a-Si36H27B21N16 (2.413 g/cm3) by r2SCAN+rVV10 (remark: a learned potential made the glass) => phonon entropy at 300 K 1.26 k_B per atom, zero-point vibrational energy (ZPVE) 137 meV per atom
Hg3Te2Br2 [I2_13, No. 199] by r2SCAN+rVV10 => phonon entropy S_ph(50 K) 109.2 J/(mol K), phonon entropy S_ph(100 K) 203.0 J/(mol K), phonon entropy S_ph(200 K) 314.3 J/(mol K), phonon entropy S_ph(298 K) 382.2 J/(mol K), phonon entropy S_ph(600 K) 503.3 J/(mol K), phonon entropy S_ph(1000 K) 592.2 J/(mol K)
BaMnNiAs2 [I-4m2, No. 119] by r2SCAN => E above hull 52 meV per atom, cohesive energy E_c 3.95 eV/atom, N(E_F) 0.42 per eV per atom, band value of the electronic specific heat coefficient 4.95 mJ/(mol K²), theoretical density 6.21 g/cm3
Sc3Se2S2 [C2/m, No. 12] by r2SCAN, quasi-harmonic to first order, at constant pressure, with the electrons' part, if any => heat capacity at constant pressure at 300 K (r2SCAN) 164.5 J/(mol K)
La4RhO7 [C2/m] by r2SCAN => isochoric heat capacity C_V at T = 50 K 55 J/(mol K), isochoric heat capacity C_V at T = 100 K 130 J/(mol K), isochoric heat capacity C_V at T = 200 K 218 J/(mol K), isochoric heat capacity C_V at T = 298 K 256 J/(mol K), isochoric heat capacity C_V at T = 600 K 287 J/(mol K), isochoric heat capacity C_V at T = 1000 K 295 J/(mol K)
Ca3Cu4Zn4 [I-43m, No. 217] by r2SCAN => E above hull 26 meV per atom, cohesive energy E_c 2.72 eV/atom, N(E_F) 0.37 per eV per atom, band value of the electronic specific heat coefficient 9.7 mJ/(mol K²), theoretical density 5.07 g/cm3
RbAu(SeO4)2 [C2/m, No. 12] by r2SCAN => isochoric heat capacity C_V at T = 50 K 66 J/(mol K), isochoric heat capacity C_V at T = 100 K 121 J/(mol K), isochoric heat capacity C_V at T = 200 K 186 J/(mol K), isochoric heat capacity C_V at T = 298 K 223 J/(mol K), isochoric heat capacity C_V at T = 600 K 272 J/(mol K), isochoric heat capacity C_V at T = 1000 K 288 J/(mol K)
VCo3Ni2 [C2/m] by PBEsol+DMFT => electronic specific heat coefficient 47.238 mJ/(mol K²)